C15H15NO3 (P21) | r2SCAN+rVV10 | number of electrons in occupied 2p states per N atom 3.5 | N 2p-band center vs. VBM (occupied states) -5.52 eV
La2CuN2F2 (I4/mmm) | r²SCAN | second-order elastic constant C11 227 GPa | second-order elastic constant C12 103 GPa | second-order elastic constant C13 68.4 GPa | second-order elastic constant C33 211 GPa | second-order elastic constant C44 44.3 GPa | second-order elastic constant C66 84.5 GPa
ScMg2Pt (Cmcm) | r²SCAN | unscreened plasma frequency 3.91 eV | root mean square (RMS) electron velocity on the Fermi surface 4.86 ×10⁵ m/s | product of electrical resistivity ρ and carrier mean free path λ 16.5 ×10⁻¹⁶ Ω m² | minimum unscreened plasma frequency 3.15 eV | maximum Drude plasma frequency 4.42 eV | product of bulk resistivity and mean free path (ρ0λ) along the optimal axis 12.8 ×10⁻¹⁶ Ω m²
InAlGa2P2Sb2 (P1) | PET-OMAD-S (machine-learned potential) | formation energy -0.22 eV atom⁻¹
La6HfO12 (R-3) | r²SCAN | bandgap calculated with spin–orbit coupling (SOC) 0.00 eV
Mg2Si (Fm-3m), on the r2SCAN structure | LC-ωPBE | theoretical lowest direct bandgap 6.79 eV; vs measured: smallest direct gap = 2.27 eV (antifluorite, E0 transition at k = 0, tentative assignment, electroreflectance)
Tl2SrCr2O8 (R-3m) | HSE | theoretical lowest direct bandgap 3.59 eV | bandgap calculated with spin–orbit coupling (SOC) 3.49 eV | theoretical smallest direct gap including spin–orbit coupling (SOC) 3.55 eV
TaCo2B4(001) (Immm), 12.4 Å slab | r2SCAN+rVV10 | E_vac − EF 5.10 eV
SrAu3In3 (Pmmn) | r²SCAN | bulk modulus B 72 GPa
C14H15NO2 (Aea2) | r2SCAN+rVV10 | E_hull 200 meV/atom | cohesive energy of the solid 4.92 eV atom⁻¹ | ρ 1.34 g/cc
stannite-type Cu2CdGeTe4 | CAM-B3LYP | theoretical Eg^dir 2.955 eV
C4H7NO6P2S2 (P-1) | r2SCAN+rVV10 | m* of holes at 22° from the normal to (100) 3.9 m_e | hole mass along an axis tilted 14° from [011] 7.9 m_e | hole mass along an axis tilted 17° from [1−11] 16 m_e
YAgAu3 (P21/m) | r²SCAN | Vzz(Y) -0.54 ×10²¹ V/m² | asymmetry parameter η of the Y EFG tensor 0.80 | Vzz(Ag) -1.86 ×10²¹ V/m²
KH3Se2O8 (P21/c), H vacancy (V(H)), 4e site (0.23, 0.57, 0.5) | r2SCAN with HSE06 band edges | E_ZPL (electron capture, initial charge 0) 4.19 eV | E_rel (e⁻ capture at q = 0) 2.13 eV | mean energy of the phonons coupled to electron capture by a center of charge 0 83 meV | classical NMP barrier (e⁻ capture, initial charge state 0) 0.50 eV | PL band maximum ħω_max for radiative capture of a CBM electron in charge state 0 2.06 eV | PL FWHM (300 K, electron capture, initial charge 0) 1.03 eV
KAg2SbS4 (I-42m), r2SCAN+rVV10 optimized structure | DD-r2SCANH with spin-orbit coupling | theoretical lowest direct bandgap 2.39 eV
Cs2TiSe2S (P-1) | r2SCAN+rVV10 | mean Bader effective charge QB of Cs 0.81 e | mean Bader effective charge QB of Ti 1.72 e | mean Bader effective charge QB of Se -1.10 e | mean Bader effective charge QB of S -1.14 e
briartite (Cu2FeGeS4) | r2SCAN and PBEsol+U (remark: signs depend on the cell's orientation) | piezoelectric matrix element d14 (strain-charge form) 1.0 pC/N | piezoelectric matrix element d36 (strain-charge form) -1.3 pC/N
YH2Br (R-3m) | r2SCAN+rVV10 shifted to the HSE06 gap | real part of the refractive index at 589 nm with the electric field perpendicular to c 2.47 | refractive index along the c axis at 589 nm 2.23
Ba4MnSn3O12 (Im-3m) | r2SCAN+U | second-order elastic constant C11 294 GPa | second-order elastic constant C12 92.9 GPa | second-order elastic constant C44 111 GPa
Cs2KReO4 (I-4) | r²SCAN | me* (DOS) 1.3 m_e | effective DOS Nc (T = 300 K) 3.6e+19 per cm³ | energy separation between the two lowest conduction bands 0.36 eV | hole mass 4.8 m_e | density-of-states mass md* for holes 11 m_e | effective valence band density of states (300 K) 9.3e+20 per cm³
La5Sn2O12 (C2/m) | r²SCAN | mean Bader effective charge QB of La 2.17 e | mean Bader effective charge QB of Sn 2.52 e | mean Bader effective charge QB of O -1.32 e
CmAlH6 (R-3m) | r²SCAN | number of electrons in occupied 1s states per H atom 1.1 | H 1s-band center vs. VBM (occupied states) -3.13 eV
Sb2Te2S(0001) (R-3m) | r2SCAN+rVV10 | surface energy 0.16 J m-2
Ba3As2O8 (R-3m), substitutional H on the O site (H(O)) (2-fold site), 1 in every 16 substituted | HSE (remark: doubtful: differences from other cells or methods may come from unequal k-meshes, smearings or other settings) | largest atomic spin magnetic moment 0.188 μB